Compound & Symmetry & Functional & Remark & Result \\
\hline
strontium iridium boride (SrIr$_{2}$B$_{2}$) & Fddd & PBEsol & - & density of states within about 0.2 eV of the Fermi level 0.173 states/eV per atom \\
amorphous Si$_{16}$K$_{10.8}$Al$_{8}$Ge$_{5.2}$O$_{59.9}$ & - & r²SCAN+rVV10 & a learned potential made the glass & density 2.552 g/cm³; Young's modulus 49.905 GPa; mean coordination of the cations 4.795; mean bond length 2.157 Å; formation energy -2.738 eV/atom \\